Calculated properties

formula, space group, method, remark, result
LaMoN₃, "Ama2, #40", DFT (PBEsol), -, unit cell volume 318.6 Å³; number of atoms in the cell 20
K₂ClBr, "R3̄m, #166", PBEsol+D3(BJ), -, cell volume (hexagonal axes) 368.4 Å³; number of formula units Z 3
Co₂Ni₃Te, "P6₃/m, #176", DFT (r2SCAN), -, volume of the conventional unit cell (36 atoms) 488.5 Å³
Sr₂LaRuO₆, "R3̄, #148", DFT (r2SCAN), not the ground state, "unit cell volume (hexagonal axes, Z = 3) 443.4 Å³"
PbSn₂HgTe₄, "P2/m, #10", DFT (r2SCAN), -, unit cell volume 255.1 Å³; number of atoms in the cell 8
CsMn2AsS, Cmcm, DFT (r2SCAN), -, volume of the unit cell 515.4 Å³; number of formula units Z 4
WMnGaC, "P6̄m2, #187", DFT (r2SCAN), doubtful, volume of the unit cell (8 atoms) 99.29 Å³
CaNb16O40, I4/mmm, DFT (r2SCAN), -, volume of the conventional unit cell (Z = 2) 1594 Å³; volume per atom 13.98 Å³
TlAs, Cmcm, DFT (r2SCAN), -, cell volume V (Z = 4) 225.0 Å³; volume per atom 28.13 Å³
Y₃Mg₂Pt₃In, "Amm2, #38", DFT (r2SCAN), -, unit-cell volume 385.2 Å³; number of atoms in the cell 18
K₃OBr, "C2/m, #12", vdW-DF-cx, -, conventional cell volume 590.2 Å³; number of atoms in the cell 20
RaPb₄WO₈, "P2/c, #13", DFT (r2SCAN), -, volume of the conventional unit cell (28 atoms) 599.5 Å³
CuPdPtSe₄, "Imma, #74", DFT (r2SCAN), -, cell volume 574.0 Å³; number of formula units Z 4
ordered Ta₀.₅Nb₂.₅Ir, "I4/mmm, #139", DFT (r2SCAN), -, conventional cell volume (16 atoms) 272.8 Å³
PdSnTe, "Pca2₁, #29", DFT (r2SCAN), -, volume of the conventional unit cell (12 atoms) 283.6 Å³
PtPdAuGa, P4mm, HSEsol, -, unit cell volume 59.63 Å³; number of atoms in the cell 4; volume per atom 14.91 Å³
LiPbSb₂, "P4/mmm, #123", r2SCAN+rVV10, -, unit-cell volume 104.0 Å³; number of atoms in the cell 4
HfAgZn₆, "P4/mmm, #123", BEEF-vdW, -, cell volume V 131.1 Å³; number of atoms in the cell 8
TiNb2MoN4, Pmm2, HISS, -, cell volume (8 atoms) 79.06 Å³
MnCoGe, "I4mm, #107", DFT (PBEsol), -, unit-cell volume 69.81 Å³; number of atoms in the cell 6
KAsF4, C2, SevenNet-l3i5 (machine-learned potential), -, unit-cell volume 219.0 Å³; number of atoms in the cell 12
Ba24BeHf5O36, P-1, r2SCAN0, -, unit cell volume (66 atoms) 1194 Å³
Cu₂HgSnTe₃Se, "Cm, #8", r2SCAN+rVV10, -, unit cell volume (16 atoms) 453.0 Å³
VWO₅, "C2/c, #15", DFT (r2SCAN), -, cell volume (Z = 4) 396.5 Å³